DFT results

compound	symmetry	method	remark	result
C13H14N4O5	P-1	r2SCAN+rVV10	-	energy above hull (E_hull) 383 meV per atom; cohesive energy 4.77 eV atom⁻¹; volumetric mass density 1.60 g cm⁻³
CsIn2TiCl6	C2/m	r2SCAN+U+rVV10	-	energy above hull (E_hull) 45 meV per atom; volumetric mass density 3.29 g cm⁻³
CsAuPSe2S	C2/m	r2SCAN+rVV10	-	energy above hull (E_hull) 0.0 meV per atom; cohesive energy 3.41 eV atom⁻¹; volumetric mass density 5.27 g cm⁻³; formation energy per atom including spin-orbit coupling -0.630 eV atom⁻¹
Ba3Rh2H12	P-3m1	r²SCAN	-	energy above hull (E_hull) 0.0 meV per atom; cohesive energy 3.25 eV atom⁻¹; volumetric mass density 4.55 g cm⁻³
PmTmCl3	C2/m	r2SCAN+rVV10	4f levels left out	energy above hull (E_hull) 5 meV per atom; volumetric mass density 5.38 g cm⁻³
TlBiZn2Cl8	R-3	r2SCAN+rVV10	-	energy above hull (E_hull) 37 meV per atom; cohesive energy 2.87 eV atom⁻¹; volumetric mass density 4.38 g cm⁻³; formation energy per atom including spin-orbit coupling -1.251 eV atom⁻¹
Ca2PtH4	Pmmn	r²SCAN	-	energy above hull (E_hull) 16 meV per atom; cohesive energy 3.44 eV atom⁻¹; volumetric mass density 4.90 g cm⁻³; formation energy per atom including spin-orbit coupling -0.695 eV atom⁻¹
Rb3H3As2O8	P1	r²SCAN	-	energy above hull (E_hull) 0.0 meV per atom; cohesive energy 3.94 eV atom⁻¹; volumetric mass density 3.63 g cm⁻³
Rb3La3NpO8	R-3m	r2SCAN+U	-	energy above hull (E_hull) 17 meV per atom; volumetric mass density 5.55 g cm⁻³
ordered MgTe0.5S0.5	R3m	r2SCAN+rVV10	-	energy above hull (E_hull) 97 meV per atom; cohesive energy 3.57 eV atom⁻¹; volumetric mass density 3.14 g cm⁻³; formation energy per atom including spin-orbit coupling -1.262 eV atom⁻¹
MgCrF5	Immm	r2SCAN+U	-	energy above hull (E_hull) 86 meV per atom; volumetric mass density 3.25 g cm⁻³
CaVF6	C2/m	r2SCAN+U	-	energy above hull (E_hull) 0.0 meV per atom; volumetric mass density 2.65 g cm⁻³
CsIn4Br5	I4/mmm	r2SCAN+rVV10	-	energy above hull (E_hull) 95 meV per atom; cohesive energy 2.80 eV atom⁻¹; volumetric mass density 4.36 g cm⁻³
K2AgAs3Se6	P2_1/c	r2SCAN+rVV10	-	energy above hull (E_hull) 0.0 meV per atom; cohesive energy 3.07 eV atom⁻¹; volumetric mass density 4.40 g cm⁻³
TlNiAsO4	R-3	r2SCAN+U	-	energy above hull (E_hull) 0.0 meV per atom; volumetric mass density 6.15 g cm⁻³; formation energy per atom including spin-orbit coupling -1.344 eV atom⁻¹
Tl2PbSiTe4	I-42m	r2SCAN+rVV10	-	energy above hull (E_hull) 23 meV per atom; cohesive energy 3.13 eV atom⁻¹; volumetric mass density 7.24 g cm⁻³; formation energy per atom including spin-orbit coupling -0.244 eV atom⁻¹